Simulation summary

When VH4O2Br2 in #12 is calculated with SevenNet-0 (machine-learned potential) (remark: not the ground state; doubtful: it relaxed to a cell whose proportions differ from the given one's by over 8%), the highest Gamma-point phonon wavenumber of the calculated cell is 3430 cm^-1.
When PbPd2Tb2 in #127 is calculated with DFT-r2SCAN, the root-mean-square displacement of Tb along one axis at 0 K is 0.037 Å, the root-mean-square displacement of Pd along one axis at 0 K is 0.043 Å and the root-mean-square displacement of Pb along one axis at 0 K is 0.036 Å.
When AuPd2Nb in #59 is calculated with DFT-r2SCAN, the unscreened Drude plasma frequency ħω_p is 4.16 eV, the minimum principal-axis bare plasma energy ħω_p,min is 3.01 eV, the energy of the lowest-lying plasmon is 12.30 eV, the solar-weighted absorptance of an optically thick sample is 42 %, the fraction of daylight transmitted by a 10-nm-thick film is 15 % and the width of the hyperbolic region is 0.00 eV.
When HfY2P3 in #164 is calculated with DFT-r2SCAN, the average volume per atom is 20.9 A^3/atom.
When BiAgPd3Ni3 in #38 is calculated with SOGGA, the calculated VBM–CBM gap is 0.00 eV.
When Zr2N2O in #139 is calculated with DFT (LDA) (remark: doubtful), the electron effective mass is 0.32 m₀.
We ran r2SCAN+rVV10 shifted to the HSE06 gap on W2Ta2O11 in #166 and found that its long-wavelength refractive index is 2.01, its optical dielectric constant is 4.02, its index of refraction n for 589 nm light is 2.06, its birefringence Δn at long wavelengths is 0.022, its 589 nm birefringence is 0.022 and its Abbe number (νd) is 26.
We ran r2SCAN+rVV10 with HSE06 band edges on C on O's site in SnHPO4 in P21/c (site 4e at 0.49 0.08 0.77) (remark: further charges may be stable) and found that its ZPL (e⁻ capture at q = -1) is 2.53 eV, its E_rel (e⁻ capture at q = -1) is 1.18 eV, its average phonon energy for electron capture in charge state -1 is 76 meV, its classical electron capture barrier for charge state -1 is 0.39 eV, its emission peak energy for radiative electron capture in charge state -1 is 1.35 eV and its emission bandwidth at room temperature for electron capture by a center of charge -1 is 0.74 eV.